Calculated properties

Pb2Ga2Ba3 (space group #71) | r2SCAN meta-GGA | distance to the convex hull 11 meV per atom | cohesive energy of the solid 3.18 eV per atom | D(EF) 0.32 per eV per atom | band-structure Sommerfeld coefficient γ_band 5.32 mJ/(mol K²) | mass per unit volume 6.34 g/cm3 | formation enthalpy with spin-orbit coupling -0.703 eV per atom
Cr2CaP2 (space group #139) | r2SCAN meta-GGA | distance to the convex hull 0.0 meV per atom | cohesive energy of the solid 3.94 eV per atom | D(EF) 0.43 per eV per atom | band-structure Sommerfeld coefficient γ_band 5.10 mJ/(mol K²) | mass per unit volume 3.95 g/cm3